Computed values

formula & symmetry & method & remark & result \\
\hline
Y3Ni4Zn2 & Amm2 & r2SCAN+rVV10, harmonic & - & highest phonon frequency calculated with r2SCAN 239 cm-1; vibrational contribution to the entropy at 298 K using the r²SCAN functional 334.8 J/(mol K); wavenumber of the largest imaginary mode at the r²SCAN level (written as negative, 0 if absent) 0 cm-1; single-axis r.m.s. atomic displacement √⟨u²⟩ of Zn at T = 0 K (r2SCAN with van der Waals correction) 0.0454 Å; average vibrational frequency of Zn (r2SCAN) 141 cm-1; mean force constant of Zn (r2SCAN) 83 N/m \\
W3NiIr4 & I4/mmm & r2SCAN meta-GGA & - & distance to the convex hull 54 meV per atom; cohesive energy E_c 7.38 eV atom⁻¹; N(E_F) 0.52 per eV per atom; unrenormalised electronic heat capacity coefficient 9.76 mJ/(mol K²); volumetric mass density 20.01 g/cm3; SOC-corrected formation energy -0.245 eV atom⁻¹ \\
Ce2UP3 & P-3m1 & r2SCAN+rVV10 & - & distance to the convex hull 10 meV per atom; cohesive energy E_c 5.80 eV atom⁻¹; N(E_F) 0.85 per eV per atom; unrenormalised electronic heat capacity coefficient 12.00 mJ/(mol K²); volumetric mass density 6.89 g/cm3; SOC-corrected formation energy -1.583 eV atom⁻¹ \\
Y2Co3Al14 & P63/mmc & r2SCAN meta-GGA & - & distance to the convex hull 0.0 meV per atom; cohesive energy E_c 4.27 eV atom⁻¹; N(E_F) 0.36 per eV per atom; unrenormalised electronic heat capacity coefficient 16.0 mJ/(mol K²); volumetric mass density 4.12 g/cm3 \\
Rb2MgZn3F12 & R-3m & r2SCAN meta-GGA & - & distance to the convex hull 14 meV per atom; cohesive energy E_c 3.65 eV atom⁻¹; N(E_F) 0.27 per eV per atom; unrenormalised electronic heat capacity coefficient 11.3 mJ/(mol K²); volumetric mass density 3.87 g/cm3 \\
glassy S-As-Se (28 at.% As and 21 at.% Se, balance S) & - & r2SCAN+rVV10 & a learned potential made the glass & vibrational entropy at 300 K 4.37 k_B per atom; vibrational zero-point energy 35.1 meV per atom \\
VGa & Cmmm & r2SCAN meta-GGA & - & lowest zone-center optical phonon frequency (negative if imaginary) 180.9 cm-1; average linear thermal expansion coefficient at 300 K 9.841 ppm/K; Gruneisen gamma at 300 K 1.702; heat capacity C_p at 300 K 47.50 J/(mol K); S(298.15 K) 57.18 J/(mol K) \\
RhIrGe2 & P21/m & r2SCAN meta-GGA & - & distance to the convex hull 0.0 meV per atom; cohesive energy E_c 5.53 eV atom⁻¹; N(E_F) 0.48 per eV per atom; unrenormalised electronic heat capacity coefficient 4.52 mJ/(mol K²); volumetric mass density 11.87 g/cm3; SOC-corrected formation energy -0.441 eV atom⁻¹ \\
Y8GeSi7O28 & Cm & harmonic phonons in HSE06 (as a correction to r2SCAN's) & - & first phononic band gap edge ratio ω_top/ω_bottom from HSE06 (1 when there is no gap) 1.05; ZPE (HSE06) 82.5 meV per atom; lattice vibrational entropy at 298 K from HSE06 harmonic phonons 744 J/(mol K); lattice heat capacity at 298 K from HSE06 harmonic phonons 757 J/(mol K) \\
VNi4Ga & C2/m & r2SCAN meta-GGA & - & distance to the convex hull 47 meV per atom; cohesive energy E_c 4.60 eV atom⁻¹; N(E_F) 0.63 per eV per atom; unrenormalised electronic heat capacity coefficient 8.88 mJ/(mol K²); volumetric mass density 8.72 g/cm3 \\
HfZrCo4 & F-43m & r2SCAN meta-GGA & - & distance to the convex hull 37 meV per atom; cohesive energy E_c 5.40 eV atom⁻¹; N(E_F) 0.51 per eV per atom; unrenormalised electronic heat capacity coefficient 7.26 mJ/(mol K²); volumetric mass density 10.14 g/cm3; SOC-corrected formation energy -0.247 eV atom⁻¹ \\
Sc3Co2RuSn3 & P-62m & r2SCAN meta-GGA & - & distance to the convex hull 63 meV per atom; cohesive energy E_c 4.65 eV atom⁻¹; N(E_F) 0.57 per eV per atom; unrenormalised electronic heat capacity coefficient 11.97 mJ/(mol K²); volumetric mass density 7.27 g/cm3; SOC-corrected formation energy -0.473 eV atom⁻¹ \\